Task: estimate the r2SCAN result for titanium iridium sulfide (Ti3IrS6) (#148).
Answer: 3d-projected local density of states at the Fermi level per eV per titanium atom 1.01, 5d-projected local density of states at the Fermi level per eV per iridium atom 0.65 and 3p-projected local density of states at the Fermi level per eV per sulfur atom 0.13

Q: What does r2SCAN give for the (110) face of Cu2AlSe2S (#9) (top layer Se, then Al and Se)?
A: The work function is 5.90 eV.

Task: estimate the r2SCAN result for the Co-Ni compound Co5Ni4 (#139).
Answer: number of 3d electrons per cobalt atom in filled states 7.7, normalized first moment of the occupied Co 3d projected density of states about E_F -2.96 eV, number of 3d electrons per nickel atom in filled states 8.8 and normalized first moment of the occupied Ni 3d projected density of states about E_F -2.31 eV

Task: estimate the r²SCAN+rVV10 result for Se76Sb17Ga7 glass.
Answer: mass density (ρ) 4.785 g/cc, Young modulus 17.330 GPa, average bond length 2.510 angstrom and formation energy per atom (E_form) -0.137 eV atom⁻¹

Q: What does r²SCAN+U give for rubidium manganese oxide (Rb2Mn3O4) (#15)?
A: The K_0 is 52 GPa.

Task: estimate the HSE06+BSE result for PbTiAs2O8 (#12).
Answer: binding energy E_bind of the lowest momentum-direct exciton 0.872 eV and n_BSE(589 nm) 2.182

Q: What does HSE06 give for a Hf interstitial in ordered Hf0.25Zr0.75O2 (#121) (remark: further charges may be stable)?
A: The (0/+1) defect level above the top of the valence band is 4.53 eV and the (0/+1) defect level below the bottom of the conduction band is 1.31 eV.

Q: What does r2SCAN give for YNiGa4 (Cmcm)?
A: The one-dimensional r.m.s. amplitude of vibration of yttrium atoms at 298 K is 0.085 angstrom, the one-dimensional r.m.s. amplitude of vibration of nickel atoms at 298 K is 0.080 angstrom and the one-dimensional r.m.s. amplitude of vibration of gallium atoms at 298 K is 0.094 angstrom.